DFT results

Formula; Symmetry; Functional; Remark; Result
LiNi2AtO6; R3; r²SCAN+U; -; "unit cell volume (hexagonal axes, Z = 3) 330.3 Å³; volume per atom 11.01 Å³"
Al2AsN; P-4m2; DFT-r2SCAN; -; cell volume V (Z = 1) 62.39 Å³
SrPdZnAl2; I4mm; DFT-r2SCAN; -; "cell volume 203.8 Å³; number of atoms in the cell 10"
ThCu6; Pnma; DFT-r2SCAN; -; cell volume V (Z = 4) 408.0 Å³
Hg5ZnS2Te4; Cm; DFT-r2SCAN; -; conventional cell volume (24 atoms) 742.8 Å³
In2AsP; P4/mmm; DFT-r2SCAN; -; "volume of the unit cell 87.66 Å³; number of formula units Z 1"
CaAg2Te2; P-3m1; WC; -; "volume of the unit cell 131.4 Å³; number of formula units Z 1"
GaAlSb2; P3m1; DFT-PBEsol; -; "volume of the conventional unit cell 115.8 Å³; number of atoms in the cell 4; volume per atom 28.95 Å³"
HfSn3O8; C2/m; PET-OMat-S (machine-learned potential); -; "conventional cell volume 303.7 Å³; number of atoms in the cell 24"
LaPt3Al2; P6/mmm; DFT-HSE06; -; "conventional cell volume 108.4 Å³; number of atoms in the cell 6; volume per atom 18.07 Å³"
Hf4RhAg; P4/mmm; DFT-r2SCAN; -; "volume of the conventional unit cell 117.5 Å³; number of formula units Z 1"
V7Ge; Pm-3; MS-PBEl; -; unit cell volume (8 atoms) 107.0 Å³
carbon (C); I4/mmm; r²SCAN+D3(BJ)-ATM; -; "unit cell volume 29.22 Å³; number of atoms in the cell 4; volume per atom 7.306 Å³"
Li2CaMgF6; R3; DFT-HSE06; -; "unit-cell volume (hexagonal axes) 339.0 Å³; number of formula units Z 3; volume per atom 11.30 Å³"
AgZnGaTe3; C2221; r²SCAN+rVV10; -; unit cell volume (Z = 4) 708.2 Å³
In2Al5PAs6; Cm; optB88-vdW; -; "volume of the conventional unit cell 691.7 Å³; number of atoms in the cell 28; volume per atom 24.70 Å³"
ScGe2TaO6; Pmm2; MACE-MPA-0 (machine-learned potential); -; "unit-cell volume (10 atoms) 138.8 Å³; volume per atom 13.88 Å³"
B2 YMg; Pm-3m; DFT-r2SCAN; -; "volume of the conventional unit cell 55.52 Å³; number of atoms in the cell 2"
Sc5YN6; C2/m; DFT-PBEsol; -; volume of the conventional unit cell (24 atoms) 280.6 Å³
ZrTi2S2Se4; P3m1; HSE06+D3(BJ); -; unit-cell volume (Z = 1) 185.8 Å³
Mg4Mo3O12; Pnma; r²SCAN+U; -; "volume of the unit cell (76 atoms) 931.0 Å³; volume per atom 12.25 Å³"
HfLi2; P6/mmm; rSCAN; -; "unit cell volume (Z = 1) 56.94 Å³; volume per atom 18.98 Å³"
NiCuAl3; P3m1; DFT-PBEsol; -; "cell volume (Z = 1) 69.81 Å³; volume per atom 13.96 Å³"
CsKNa2Zn4P4; I4mm; DFT-r2SCAN; -; "cell volume 555.9 Å³; number of formula units Z 2"
Cu2SnSiH12; P-1; DFT-r2SCAN; -; "cell volume V 150.1 Å³; number of atoms in the cell 16"
Nb3Sb; Pm-3n; SevenNet-0 (machine-learned potential); -; cell volume (8 atoms) 149.9 Å³
Lu2TiO5; Pnma; DFT-r2SCAN; -; "cell volume V 392.6 Å³; number of formula units Z 4"
Ca2RuSnO6; I4/m; MACE-MPA-0 (machine-learned potential); not the ground state; "volume of the unit cell 250.5 Å³; number of atoms in the cell 20"
Ni2GaBi; Pmc2_1; DFT-PBEsol; -; "volume of the unit cell (8 atoms) 126.9 Å³; volume per atom 15.87 Å³"
HfNb5; Cmmm; DFT-r2SCAN; -; "conventional cell volume 223.7 Å³; number of atoms in the cell 12"
BaFe4S5; C2/m; DFT-r2SCAN; -; "volume of the unit cell 934.4 Å³; number of atoms in the cell 40; volume per atom 23.36 Å³"
Ta2MnIn; P4/mmm; AM05; -; "unit cell volume 66.68 Å³; number of atoms in the cell 4; volume per atom 16.67 Å³"